DFT results

r2SCAN meta-GGA predicts that cubic Hf-Mo-Tc compound HfMoTc₂ (Fm-3m, #225) (partner: MgO(001), face: (1 0 0)) has a work of adhesion to MgO(001) (r2SCAN) of 2.11 J/m².